Computed values

C3H10I3NO3Pb (C2) by r²SCAN+rVV10 => shear modulus 4.8 GPa, Young's modulus 13.1 GPa, Poisson ratio 0.36, density 3.62 g/cm³, hydrostatic bulk modulus 14.4 GPa, universal anisotropy index 2.9
LaIrGe3 (I4mm, no. 107) by DFT-r2SCAN => shear modulus 55.1 GPa, Young's modulus 142 GPa, Poisson ratio 0.29, density 9.12 g/cm³, hydrostatic bulk modulus 112 GPa, universal anisotropy index 0.10
ZnPt3O7 (Pnma, no. 62) by DFT-r2SCAN => shear modulus 35.3 GPa, Young's modulus 93.6 GPa
Ti3ZnIn (C2/m, no. 12) by DFT-r2SCAN => shear modulus 36.3 GPa, Young's modulus 97.3 GPa, Poisson ratio 0.34, density 6.17 g/cm³, hydrostatic bulk modulus 101 GPa, universal anisotropy index 13